Simulation summary

Q: What does r2SCAN with HSE06 band edges give for Ti on Ta's site in BiTaO4 (space group Pnna) (in the growth that favours it most) (remark: further charges may be stable)?
A: The formation energy at the VBM for charge state -1 is 2.50 eV.

Task: estimate the r2SCAN with HSE06 band edges result for a Ge-on-Cu antisite defect in SrCu2GeSe4 (space group Ama2, No. 40) (in the growth environment that most promotes this defect) (remark: further charges may be stable).
Answer: formation energy at the VBM for charge state +3 0.77 eV, formation energy at the VBM for charge state +1 0.49 eV and formation energy at the VBM for charge state 0 2.13 eV

Q: What does r2SCAN with HSE06 band edges give for a Si-on-B substitution in Bi3(TeO6)(BO3) (space group P6_3, No. 173) (in the growth environment that most promotes this defect)?
A: The formation energy at the VBM for charge state +1 is 0.74 eV, the formation energy at the VBM for charge state 0 is 3.71 eV and the formation energy at the VBM for charge state -1 is 6.38 eV.

Task: estimate the r2SCAN with HSE06 band edges result for a Mg-on-Sb substitution in SbP5O14 (space group Pnma, No. 62) (in the growth environment that most promotes this defect) (remark: further charges may be stable).
Answer: formation energy at the VBM for charge state 0 1.83 eV and formation energy at the VBM for charge state -1 3.60 eV

Task: estimate the r2SCAN+rVV10 with HSE06 band edges result for the H interstitial in InAsS3 (space group Pnma, No. 62) (in the growth environment that most promotes this defect) (remark: further charges may be stable).
Answer: formation energy at the VBM for charge state +1 -0.52 eV and formation energy at the VBM for charge state -1 2.56 eV

Task: estimate the r2SCAN with HSE06 band edges result for a Co-on-Ti substitution in Ag2Ti4O9 (silver titanium oxide) (space group C2/m, No. 12) (Wyckoff 4i, x = 0.3, y = 0, z = 0.61, at equilibrium with the decomposition phases).
Answer: formation energy at the VBM for charge state +1 0.42 eV, formation energy at the VBM for charge state 0 0.89 eV, formation energy at the VBM for charge state -1 1.77 eV, formation energy at the VBM for charge state -2 3.24 eV and formation energy at the VBM for charge state -3 6.87 eV

Q: What does r2SCAN with HSE06 band edges give for Zr on Sc's site in SrSc2O4 (space group Pnma) (site 4c at 0.08 0.25 0.89, in the growth that favours it most) (remark: further charges may be stable)?
A: The formation energy at the VBM for charge state +1 is -4.00 eV.

Q: What does r2SCAN+rVV10 with HSE06 band edges give for a F-on-Br substitution in CsNb4Br11 (cesium niobium bromide) (space group Pmma, No. 51) (2f site at (0.25, 0.5, 0.58), at the chemical potential limit giving the lowest defect formation energy)?
A: The formation energy at the VBM for charge state 0 is 0.67 eV.